DFT results

r2SCAN with HSE06 band edges gives a fluorine atom occupying a sulfur lattice site in tetragonal ZnGa₂S₄ (zinc thiogallate) in P4̄2m (remark: further charges may be stable) a charge-state transition level (+/−) referenced to the VBM of 2.26 eV and a charge-state transition level (+/−) under the CBM of 0.92 eV. r2SCAN+rVV10 gives tetragonal ordered Mg₀.₅Hg₀.₅Te in P4̄m2 (calculated at 300 K) a phonon frequency below which 50% of the heat is carried for a grain size of 100 nm of 40 cm^-1 and a phonon frequency below which 90% of the heat is carried for a grain size of 100 nm of 79 cm^-1. r2SCAN gives tetragonal Mg₂PdAu₄ in I4/mmm (remark: metallic, and in good metals electrons carry most of the heat) a ratio of bulk modulus to shear modulus of 2.81, a longitudinal speed of sound of 3.69 km s⁻¹, a transverse speed of sound of 1.81 km s⁻¹, an average elastic wave velocity v_m of 2.03 km s⁻¹, a characteristic Debye temperature Θ of 230 K and a lower limit of lattice thermal conductivity of 0.59 W m-1 K-1. r2SCAN+rVV10 and r2SCAN predicts that orthorhombic PdSeS in P2₁2₁2₁ (remark: signs depend on the cell's orientation) has a piezo coefficient d14 of -0.5 pC/N, a piezo coefficient d25 of -1.0 pC/N and a piezo coefficient d36 of -0.4 pC/N. r2SCAN gives orthorhombic WNi₅Ir₆ in Immm a ħω_p of 4.15 eV, a root-mean-square Fermi velocity of 3.20 ×10⁵ m/s, an interconnect figure of merit ρλ of 9.92 ×10⁻¹⁶ Ω m², a lowest Drude plasma frequency of 3.83 eV, a maximum Drude plasma frequency of 4.47 eV and a ρλ product along the best axis of 8.52 ×10⁻¹⁶ Ω m². r2SCAN predicts that the (111) surface of Li6Sn2O7 in P-1 has a specific surface energy of 0.87 J m-2. r2SCAN predicts that tetragonal LaCr₂Si₂ in I4/mmm has a magnetization M of 0.00 μ_B/atom. r2SCAN predicts that orthorhombic Sr₆Au₅As in Immm has a N_4d(E_F) of Sr in states/(eV·Sr atom) of 0.57, a N_5d(E_F) of Au in states/(eV·Au atom) of 0.033, a N_4s(E_F) of As in states/(eV·As atom) of 0.018 and a N_4p(E_F) of As in states/(eV·As atom) of 0.20. PET-OMAD-S (machine-learned potential) predicts that BSi2Sb in I-42d has a G_VRH of 57.42 GPa, a Hill Young's modulus E_H of 143.1 GPa, a C11 of 156.1 GPa, a C12 of 54.54 GPa, a C13 of 70.13 GPa and a C33 of 142.6 GPa. r2SCAN predicts that monoclinic PbTcF₆ in C2/m has an average Pb Bader charge of 1.71 e, an average Tc Bader charge of 2.44 e and an average F Bader charge of -0.69 e. r2SCAN+rVV10 gives Cs2KNp2S7 in I4/mmm a cesium electric field gradient (V_zz) of 0.50 ×10²¹ V/m², a Cs-site field-gradient asymmetry parameter of 0.55, a magnitude of the Cs quadrupole coupling constant of 0.041 MHz, a highest pure quadrupole resonance frequency of cesium of 0.009 MHz, a potassium electric field gradient (V_zz) of -0.15 ×10²¹ V/m² and a K-site field-gradient asymmetry parameter of 0.50. HSE06 predicts that a neutral Hg-on-Se antisite (site 2 of 2) in Hg3SeTe2 in P3m1 (36-atom cell) has a computed gap between the highest occupied and lowest unoccupied levels of 0.000 eV and a maximum atom-resolved spin moment of 0.000 μ_B.